Calculated properties

We ran r²SCAN on La3ScIn4 [P4/mmm] and found that its energy above hull is 29 meV/atom, its cohesive energy is 3.78 eV/atom, its states at Fermi level is 0.56 per eV per atom, its unenhanced Sommerfeld coefficient is 10.56 mJ/(mol K²) and its density is 6.68 g/cm³.
We ran r²SCAN+rVV10 on La2GaSe [Cmcm] and found that its energy above hull is 32 meV/atom, its cohesive energy is 5.02 eV/atom, its states at Fermi level is 0.56 per eV per atom, its unenhanced Sommerfeld coefficient is 5.28 mJ/(mol K²) and its density is 6.25 g/cm³.
We ran r²SCAN on ScNbC2 [P63/mmc] and found that its energy above hull is 118 meV/atom, its cohesive energy is 7.05 eV/atom, its states at Fermi level is 0.16 per eV per atom, its unenhanced Sommerfeld coefficient is 1.52 mJ/(mol K²) and its density is 5.71 g/cm³.
We ran r²SCAN on Co6NiAs4 [P-6m2] and found that its energy above hull is 130 meV/atom, its cohesive energy is 4.09 eV/atom, its states at Fermi level is 0.44 per eV per atom, its unenhanced Sommerfeld coefficient is 11.4 mJ/(mol K²) and its density is 8.73 g/cm³.
We ran r²SCAN on K3Cu8Se6 [C2/m] and found that its energy above hull is 14 meV/atom, its cohesive energy is 3.43 eV/atom, its states at Fermi level is 0.33 per eV per atom, its unenhanced Sommerfeld coefficient is 13.1 mJ/(mol K²) and its density is 5.30 g/cm³.
When Ta2VPtN [P4/mmm] is calculated with r²SCAN, the energy above hull is 54 meV/atom, the cohesive energy is 7.07 eV/atom, the states at Fermi level is 0.52 per eV per atom, the unenhanced Sommerfeld coefficient is 6.10 mJ/(mol K²), the density is 14.73 g/cm³ and the formation energy with spin-orbit coupling is -0.864 eV/atom.
We ran r²SCAN on Fe4CoIr5 [Pmmm] and found that its energy above hull is 28 meV/atom, its cohesive energy is 6.04 eV/atom, its states at Fermi level is 0.48 per eV per atom, its unenhanced Sommerfeld coefficient is 11.4 mJ/(mol K²), its density is 15.59 g/cm³ and its formation energy with spin-orbit coupling is -0.137 eV/atom.
When FeRuRhSn [F-43m] is calculated with r²SCAN, the energy above hull is 0.0 meV/atom, the cohesive energy is 5.17 eV/atom, the states at Fermi level is 0.52 per eV per atom, the unenhanced Sommerfeld coefficient is 4.88 mJ/(mol K²), the density is 10.54 g/cm³ and the formation energy with spin-orbit coupling is -0.247 eV/atom.